## Lu₂UO₆ (P321), temperature: 900, bands: hse06, carriers: electrons, doping: 19
phonons at Γ and the response to a field (r2SCAN) results
relative permittivity εr (static, AMSET input): 14.0
effective polar optical phonon energy: 60 meV